HSE06 gives ScMnNiPt (F-43m) a volume of the unit cell (16 atoms) of 252.4 Å³. HSE06 predicts that cubic Ti6AgIn intermetallic (No. 200) has a volume of the unit cell (8 atoms) of 138.4 Å³. PBEsol predicts that orthorhombic manganese zinc boride (MnZnB) (No. 65) has a volume of the unit cell (Z = 4) of 127.9 Å³. SevenNet-0 (machine-learned potential) predicts that hexagonal PdNi5 intermetallic (No. 189) has a volume of the unit cell of 69.70 Å³ and a number of formula units Z of 1.